DFT results

PBEsol+DMFT at 600 K with a fixed double counting, paramagnetic run on Y2Mn3Ni (space group R-3m, #166), double counting: fixed, bands: pbesol, kelvin: 600 finished: PM-state E_gap (DMFT) = 0.0 eV, largest persistent on-site moment along one axis in the paramagnetic DMFT solution = 3.20 μB, largest DMFT instantaneous local moment m_inst along the spin quantisation axis = 3.42 μB
PBEsol+DMFT at 600 K with a fixed double counting, paramagnetic run on V3Co3Ga2 (space group R3m, #160), double counting: fixed, bands: pbesol, kelvin: 600 finished: PM-state E_gap (DMFT) = 0.0 eV, DFT+DMFT mass enhancement factor = 1.63, Sommerfeld constant per formula unit calculated within DMFT = 29.6 mJ/(mol K²), largest persistent on-site moment along one axis in the paramagnetic DMFT solution = 0.81 μB, largest DMFT instantaneous local moment m_inst along the spin quantisation axis = 2.02 μB
PBEsol+DMFT at 600 K with a fixed double counting, paramagnetic run on Cr3Ni3C (space group Fd-3m), double counting: fixed, bands: pbesol, kelvin: 600 finished: PM-state E_gap (DMFT) = 0.0 eV, DFT+DMFT mass enhancement factor = 2.27, Sommerfeld constant per formula unit calculated within DMFT = 74.7 mJ/(mol K²), largest persistent on-site moment along one axis in the paramagnetic DMFT solution = 1.39 μB, largest DMFT instantaneous local moment m_inst along the spin quantisation axis = 2.45 μB
r2SCAN+DMFT at 600 K with a fixed double counting, paramagnetic run on NiPd4Au6 (space group C2/m, #12), double counting: fixed, bands: r2scan, kelvin: 600 finished: PM-state E_gap (DMFT) = 0.0 eV, largest persistent on-site moment along one axis in the paramagnetic DMFT solution = 0.69 μB, largest DMFT instantaneous local moment m_inst along the spin quantisation axis = 1.02 μB
r2SCAN+DMFT at 600 K with a fixed double counting, paramagnetic run on MnTi3N4 (space group Pm-3m, #221), double counting: fixed, bands: r2scan, kelvin: 600 finished: PM-state E_gap (DMFT) = 0.0 eV, largest persistent on-site moment along one axis in the paramagnetic DMFT solution = 0.60 μB, largest DMFT instantaneous local moment m_inst along the spin quantisation axis = 1.50 μB
PBEsol+DMFT at 600 K with a fixed double counting, paramagnetic run on TiNb3Fe4Al16 (space group P4/mmm, #123), double counting: fixed, bands: pbesol, kelvin: 600 finished: PM-state E_gap (DMFT) = 0.0 eV, DFT+DMFT mass enhancement factor = 3.91, Sommerfeld constant per formula unit calculated within DMFT = 215.1 mJ/(mol K²), largest persistent on-site moment along one axis in the paramagnetic DMFT solution = 1.52 μB, largest DMFT instantaneous local moment m_inst along the spin quantisation axis = 2.12 μB
PBEsol+DMFT at 600 K with a fixed double counting, paramagnetic run on Th2FeC2 (space group I4/mmm, #139), double counting: fixed, bands: pbesol, kelvin: 600 finished: PM-state E_gap (DMFT) = 0.0 eV, largest persistent on-site moment along one axis in the paramagnetic DMFT solution = 2.11 μB, largest DMFT instantaneous local moment m_inst along the spin quantisation axis = 2.49 μB
PBEsol+DMFT at 600 K, paramagnetic run on hollandite-type KRu4O8, double counting: following, bands: pbesol, kelvin: 600 finished: PM-state E_gap (DMFT) = 0.0 eV, DFT+DMFT mass enhancement factor = 1.80, Sommerfeld constant per formula unit calculated within DMFT = 42.4 mJ/(mol K²), largest persistent on-site moment along one axis in the paramagnetic DMFT solution = 0.70 μB, largest DMFT instantaneous local moment m_inst along the spin quantisation axis = 1.65 μB
PBEsol+DMFT at 600 K with a fixed double counting, paramagnetic run on Pd7Se2 (space group P2_1/c, #14) finished: PM-state E_gap (DMFT) = 0.0 eV, DFT+DMFT mass enhancement factor = 1.08, Sommerfeld constant per formula unit calculated within DMFT = 10.9 mJ/(mol K²), largest DMFT instantaneous local moment m_inst along the spin quantisation axis = 0.72 μB, largest persistent on-site moment along one axis in the paramagnetic DMFT solution = 0.03 μB
PBEsol+DMFT at 600 K with a fixed double counting, paramagnetic run on Fe5GeSi4 (space group P-3m1, #164) finished: PM-state E_gap (DMFT) = 0.0 eV, DFT+DMFT mass enhancement factor = 1.78, Sommerfeld constant per formula unit calculated within DMFT = 15.7 mJ/(mol K²), largest DMFT instantaneous local moment m_inst along the spin quantisation axis = 1.75 μB, largest persistent on-site moment along one axis in the paramagnetic DMFT solution = 0.61 μB
PBEsol+DMFT at 600 K with a fixed double counting, paramagnetic run on Ti4CuO2 (space group Cmcm, #63) finished: PM-state E_gap (DMFT) = 0.0 eV, DFT+DMFT mass enhancement factor = 1.25, Sommerfeld constant per formula unit calculated within DMFT = 13.4 mJ/(mol K²), DMFT instantaneous local magnetic moment = 1.607 μB, long-time local moment from DMFT = 0.20 μB
PBEsol+DMFT at 600 K with a fixed double counting, paramagnetic run on Ni3BeSi4 (space group R-3m), double counting: fixed, bands: pbesol, kelvin: 600 finished: PM-state E_gap (DMFT) = 0.0 eV, DFT+DMFT mass enhancement factor = 1.09, Sommerfeld constant per formula unit calculated within DMFT = 3.7 mJ/(mol K²), largest persistent on-site moment along one axis in the paramagnetic DMFT solution = 0.04 μB, largest DMFT instantaneous local moment m_inst along the spin quantisation axis = 0.98 μB
r2SCAN+DMFT at 600 K with a fixed double counting, paramagnetic run on fcc Fe23B6 finished: PM-state E_gap (DMFT) = 0.0 eV, largest DMFT instantaneous local moment m_inst along the spin quantisation axis = 2.48 μB, largest persistent on-site moment along one axis in the paramagnetic DMFT solution = 2.02 μB
r2SCAN+DMFT at 600 K with a fixed double counting, paramagnetic run on TaCo2B2 (space group C2/m), double counting: fixed, bands: r2scan, kelvin: 600 finished: PM-state E_gap (DMFT) = 0.0 eV, DFT+DMFT mass enhancement factor = 1.39, Sommerfeld constant per formula unit calculated within DMFT = 10.1 mJ/(mol K²), largest persistent on-site moment along one axis in the paramagnetic DMFT solution = 0.28 μB, largest DMFT instantaneous local moment m_inst along the spin quantisation axis = 1.44 μB
PBEsol+DMFT at 600 K with a fixed double counting, paramagnetic run on Ca4Ni3C5 (space group C2/m, #12) finished: PM-state E_gap (DMFT) = 0.0 eV, DFT+DMFT mass enhancement factor = 1.15, Sommerfeld constant per formula unit calculated within DMFT = 7.2 mJ/(mol K²), DMFT instantaneous local magnetic moment = 1.023 μB, long-time local moment from DMFT = 0.07 μB
PBEsol+DMFT at 600 K with a fixed double counting, paramagnetic run on MoMn4C2 (space group C2/c, #15), double counting: fixed, bands: pbesol, kelvin: 600 finished: PM-state E_gap (DMFT) = 0.0 eV, largest persistent on-site moment along one axis in the paramagnetic DMFT solution = 2.40 μB, largest DMFT instantaneous local moment m_inst along the spin quantisation axis = 2.97 μB
PBEsol+DMFT at 600 K with a fixed double counting, paramagnetic run on ZrTiCr2Ge2 (space group Pmn2_1, #31) finished: PM-state E_gap (DMFT) = 0.0 eV, DFT+DMFT mass enhancement factor = 2.60, Sommerfeld constant per formula unit calculated within DMFT = 48.8 mJ/(mol K²), DMFT instantaneous local magnetic moment = 2.66 μB, long-time local moment from DMFT = 1.66 μB
r2SCAN+DMFT at 600 K with a fixed double counting, paramagnetic run on YFe3Al9 (space group C2/m, #12) finished: PM-state E_gap (DMFT) = 0.0 eV, DMFT instantaneous local magnetic moment = 1.857 μB, long-time local moment from DMFT = 0.90 μB
r2SCAN+DMFT at 600 K with U = 10 eV and a fixed double counting, paramagnetic run on NiMoN2 (space group P6_3/mmc, #194), u: 10.0, double counting: fixed, bands: r2scan, kelvin: 600 finished: PM-state E_gap (DMFT) = 0.0 eV, largest persistent on-site moment along one axis in the paramagnetic DMFT solution = 0.59 μB, largest DMFT instantaneous local moment m_inst along the spin quantisation axis = 1.69 μB
r2SCAN+DMFT at 600 K with a fixed double counting, paramagnetic run on Fe7Al (space group I4/mmm) finished: PM-state E_gap (DMFT) = 0.0 eV, largest DMFT instantaneous local moment m_inst along the spin quantisation axis = 2.55 μB, long-time local moment from DMFT = 2.23 μB
r2SCAN+DMFT at 600 K with a fixed double counting, paramagnetic run on Fe3AlC (space group R-3m, #166), double counting: fixed, bands: r2scan, kelvin: 600 finished: PM-state E_gap (DMFT) = 0.0 eV, largest persistent on-site moment along one axis in the paramagnetic DMFT solution = 0.60 μB, largest DMFT instantaneous local moment m_inst along the spin quantisation axis = 1.83 μB
PBEsol+DMFT at 600 K, paramagnetic run on Sr5V6O18 (space group Cmmm), double counting: following, bands: pbesol, kelvin: 600 finished: PM-state E_gap (DMFT) = 0.0 eV, DFT+DMFT mass enhancement factor = 1.41, Sommerfeld constant per formula unit calculated within DMFT = 32.6 mJ/(mol K²), largest persistent on-site moment along one axis in the paramagnetic DMFT solution = 0.26 μB, largest DMFT instantaneous local moment m_inst along the spin quantisation axis = 1.53 μB
r2SCAN+DMFT at 600 K with a fixed double counting, paramagnetic run on VPd4Cu3 (space group Im-3m, #229), double counting: fixed, bands: r2scan, kelvin: 600 finished: PM-state E_gap (DMFT) = 0.0 eV, largest persistent on-site moment along one axis in the paramagnetic DMFT solution = 2.14 μB, largest DMFT instantaneous local moment m_inst along the spin quantisation axis = 2.55 μB
r2SCAN+DMFT at 600 K with a fixed double counting, paramagnetic run on CoPd2Se2 (space group Ibam, #72), double counting: fixed, bands: r2scan, kelvin: 600 finished: PM-state E_gap (DMFT) = 0.0 eV, DFT+DMFT mass enhancement factor = 1.29, Sommerfeld constant per formula unit calculated within DMFT = 7.9 mJ/(mol K²), largest persistent on-site moment along one axis in the paramagnetic DMFT solution = 0.23 μB, largest DMFT instantaneous local moment m_inst along the spin quantisation axis = 1.47 μB
PBEsol+DMFT at 600 K with a fixed double counting, paramagnetic run on CaCo3C (space group Pm-3m, #221), double counting: fixed, bands: pbesol, kelvin: 600 finished: PM-state E_gap (DMFT) = 0.0 eV, DFT+DMFT mass enhancement factor = 2.09, Sommerfeld constant per formula unit calculated within DMFT = 28.8 mJ/(mol K²), largest persistent on-site moment along one axis in the paramagnetic DMFT solution = 0.43 μB, largest DMFT instantaneous local moment m_inst along the spin quantisation axis = 1.44 μB
r2SCAN+DMFT at 600 K with a fixed double counting, paramagnetic run on Mn5NiSi6 (space group P2_1, #4), double counting: fixed, bands: r2scan, kelvin: 600 finished: PM-state E_gap (DMFT) = 0.0 eV, largest persistent on-site moment along one axis in the paramagnetic DMFT solution = 0.65 μB
r2SCAN+DMFT at 600 K with a fixed double counting, paramagnetic run on Mn2RuP3 (space group Pnma, #62), double counting: fixed, bands: r2scan, kelvin: 600 finished: PM-state E_gap (DMFT) = 0.0 eV, largest persistent on-site moment along one axis in the paramagnetic DMFT solution = 1.23 μB, largest DMFT instantaneous local moment m_inst along the spin quantisation axis = 2.19 μB
PBEsol+DMFT at 600 K with a fixed double counting, paramagnetic run on La3NiAlSe7 (space group P6_3, #173), double counting: fixed, bands: pbesol, kelvin: 600 finished: PM-state E_gap (DMFT) = 0.0 eV, largest persistent on-site moment along one axis in the paramagnetic DMFT solution = 1.04 μB, largest DMFT instantaneous local moment m_inst along the spin quantisation axis = 1.27 μB
PBEsol+DMFT at 600 K with a fixed double counting, paramagnetic run on TiVGeC (space group P63mc), double counting: fixed, bands: pbesol, kelvin: 600 finished: PM-state E_gap (DMFT) = 0.0 eV, DFT+DMFT mass enhancement factor = 1.27, Sommerfeld constant per formula unit calculated within DMFT = 11.7 mJ/(mol K²), largest persistent on-site moment along one axis in the paramagnetic DMFT solution = 0.28 μB, largest DMFT instantaneous local moment m_inst along the spin quantisation axis = 1.82 μB
PBEsol+DMFT at 600 K with a fixed double counting, paramagnetic run on YFeRhGe2 (space group P4/nmm, #129), double counting: fixed, bands: pbesol, kelvin: 600 finished: PM-state E_gap (DMFT) = 0.0 eV, DFT+DMFT mass enhancement factor = 3.10, Sommerfeld constant per formula unit calculated within DMFT = 29.9 mJ/(mol K²), largest persistent on-site moment along one axis in the paramagnetic DMFT solution = 1.60 μB, largest DMFT instantaneous local moment m_inst along the spin quantisation axis = 2.28 μB
r2SCAN+DMFT at 600 K with J = 1.15 eV, paramagnetic run on cubic perovskite SrCoO3 (space group Pm-3m), j: 1.15, double counting: following, bands: r2scan, kelvin: 600 finished: PM-state E_gap (DMFT) = 0.0 eV, largest persistent on-site moment along one axis in the paramagnetic DMFT solution = 1.22 μB, largest DMFT instantaneous local moment m_inst along the spin quantisation axis = 1.79 μB
r2SCAN+DMFT at 600 K with a fixed double counting, paramagnetic run on Mn2CuAl (space group Fm-3m, #225), double counting: fixed, kelvin: 600 finished: PM-state E_gap (DMFT) = 0.0 eV, largest DMFT instantaneous local moment m_inst along the spin quantisation axis = 3.25 μB